Calculated properties

Formula & Symmetry & Case & Functional & Remark & Result \\
\hline
Ti$_{8}$Sr$_{12}$O$_{27}$ & P$\bar{1}$ & - & r2SCAN+U shifted to the HSE06 gap & - & refractive index at long wavelengths 2.61; electronic permittivity 6.79; refractive index at 589 nm 1.79; birefringence at long wavelengths 0.899; birefringence at 589 nm 0.697; onset of direct absorption at 1 per μm 0.95 eV \\
Fe$_{2}$CoTlBr$_{8}$ & P1 & - & r2SCAN+U+rVV10 & - & mean Bader basin volume (Tl) 33.9 Å³; mean Bader basin volume (Co) 11.7 Å³; mean Bader basin volume (Fe) 13.5 Å³; mean Bader basin volume (Br) 35.4 Å³ \\
WO(P2O7) & C2/m & - & r2SCAN+rVV10 & - & isochoric specific heat at 298 K 0.465 J/(g K) \\
RhYLaGe & Amm2 & - & r2SCAN & - & volume 24.0 Å³/atom \\
ordered Hf$_{0.5}$Zr$_{0.5}$O$_{2}$ & Pc & hafnium–oxygen divacancy, chemically ordered alloy & HSE06 & - & metastable transition level above valence band (-1/-2) 1.31 eV; metastable transition level below conduction band (-1/-2) 4.28 eV \\
tetragonal SrZrO3 & I4/mcm & Li on Sr's site & r2SCAN with HSE06 band edges & further charges may be stable; The perfect crystal gains by a distortion that a defect or a carrier set off in another calculation, so it is probably unstable at 0 K, and these numbers are for the undistorted form & zero phonon line (electron capture at charge 0) 4.19 eV; emission peak if radiative (electron capture at charge 0) 3.14 eV; emission width at 300 K (electron capture at charge 0) 0.65 eV \\
Mo$_{5}$Ta & P$\bar{3}$m1 & - & r2SCAN & - & volume 16.0 Å³/atom \\
Ta3Cr8Al & P3m1 & - & r2SCAN & - & states at Fermi level with spin-orbit coupling 0.51 per eV per atom; cohesive energy with spin-orbit coupling 4.43 eV/atom \\
ordered Si$_{0.5}$Sn$_{0.5}$ & P$\bar{6}$m2 & +2% (0001) biaxial strain, out-of-plane dimension fixed & PBEsol & - & energy relative to the unstrained cell 9.700 meV/atom; mean in-plane stress, positive in tension 2.730 GPa \\
wurtzite GaN & P6$_{3}$mc & B-for-Ga substitution neighboring a Sc-for-Ga substitution & r2SCAN & - & lowest energy found relative to the nearest pair (charge 0, 4.5 Å apart) 0.13 eV \\
PuBi$_{2}$K$_{3}$Te$_{6}$ & C2/m & - & r2SCAN+rVV10 & - & net magnetic moment 0.00 μB/atom \\
NbAlO$_{4}$ & F$\bar{4}$3m & - & r2SCAN+D3(BJ)-ATM & without LO-TO splitting & highest zone-center phonon frequency 1047 cm-1 \\
Sn$_{2}$MgCs$_{3}$Cl$_{9}$ & P$\bar{3}$m1 & - & HSE06 & - & calculated band gap 3.13 eV \\
RbK4LiAs2 & R-3m & - & r2SCAN & doubtful & hole mass (harmonic mean over directions) 1.510 m_e \\
YF$_{2}$ & I4/mmm & - & r2SCAN & the magnetic order is undecided & largest atomic moment 0.20 μB; magnetisation 0.22 T; size of the spin polarisation at Fermi level 31 % \\
SnCeO$_{4}$ & P4/mmm & - & rVV10+U+SOC & - & lowest optical phonon at the zone centre (negative if imaginary) -245.5 cm⁻¹ \\
ScPtAuCu & Pmmm & +1.5% biaxial strain in the (001) plane & SevenNet-0 (machine-learned potential) & - & energy relative to the unstrained cell 3.560 meV/atom; mean in-plane stress, positive in tension 2.355 GPa \\
CuNiSc & I4mm & (110) face, film thickness 9.0 Å & HSE06 & - & work function 3.60 eV \\
GaIr$_{5}$Hf$_{2}$ & Pbam & - & r2SCAN & - & absorption of a small sphere in water (400 to 700 nm) 7.5 μm²/μm³; absorption of a small sphere in water (700 to 1350 nm) 3.9 μm²/μm³ \\
Al2Se3 & Cc & Dy on Al's site, site 4a at 0.03 0.25 0.5, in the growth that favours it most & r2SCAN+rVV10 with HSE06 band edges & - & formation energy with Fermi level at valence band top (charge -4) 13.97 eV \\
Rb2ReCl6 & Fm-3m & neutral Re vacancy, 36-atom cell, from the pure elements & r2SCAN+D3(BJ)-ATM & not the ground state; doubtful: it includes the strain energy of another functional's geometry & formation energy 7.89 eV \\
TaCo5Al4 & P4/mmm & - & LDA & - & density of states within about 0.2 eV of the Fermi level 0.409 states/eV per atom \\
ordered Cs$_{1.5}$Rb$_{0.5}$AuBi & Pm & - & r2SCAN+SOC & - & valence spin splitting 59 meV; conduction spin splitting 24 meV; conduction spin splitting coefficient α 0.67 eV Å \\
film of TiO$_{2}$(110) [P4$_{2}$/mnm] on BPO$_{4}$(100) [I$\bar{4}$] & - & - & r2SCAN+rVV10 & - & work of separation 0.957 J/m²; shortest distance across 1.43 Å; interface dipole -1.10 eV \\
ZnFe$_{2}$Ti$_{3}$ & P4/mmm & - & r2SCAN & - & lattice constant a 2.964 Å; lattice constant c 9.220 Å; density 6.574 g/cm³; mean distance to the nearest neighbour 2.572 Å; mean distance from Zn to its 14 nearest neighbours 2.833 Å \\
GaSc$_{4}$As$_{5}$ & Imm2 & constrained to the In$_{4}$GaAs$_{5}$ lattice & PBEsol & - & lowest optical phonon at the zone centre (negative if imaginary) 30.89 cm⁻¹ \\
NaTl2CuF8 & P-1 & - & r2SCAN+U & - & mean Bader basin volume (Na) 8.3 Å³; mean Bader basin volume (Tl) 16.7 Å³; mean Bader basin volume (Cu) 10.8 Å³; mean Bader basin volume (F) 14.1 Å³ \\
Tl2Ti(BO3)2 & R-3m & - & r2SCAN+rVV10 & - & hole mass (in the ab plane) 1.4 m_e \\
FeNi8 & I4/mmm & - & r2SCAN & - & vibrational free energy (50 K) 40 meV/atom; vibrational free energy (100 K) 38 meV/atom; vibrational free energy (200 K) 26 meV/atom; vibrational free energy (298 K) 3 meV/atom; vibrational free energy (600 K) -108 meV/atom; vibrational free energy (1000 K) -313 meV/atom \\
ordered BaHf$_{0.5}$Ti$_{0.5}$O$_{3}$ & P4mm & vacant Ba site & r2SCAN with HSE06 band edges & - & transition level above valence band (+2/+1) 0.39 eV; transition level below conduction band (+2/+1) 3.67 eV \\
K$_{2}$ZnZr$_{2}$F$_{12}$·6H$_{2}$O & P2$_{1}$/c & - & r2SCAN & - & field gradient Vzz (K) 1.18 ×10²¹ V/m²; field gradient's asymmetry (K) 0.59; quadrupole coupling size (K) 1.73 MHz; highest NQR line (K) 0.911 MHz; field gradient Vzz (Zn) -1.76 ×10²¹ V/m²; field gradient's asymmetry (Zn) 0.98 \\
AlEr$_{2}$Si$_{2}$ & Immm & - & r2SCAN & - & resistivity times mean free path along worst axis 25.7 ×10⁻¹⁶ Ω m² \\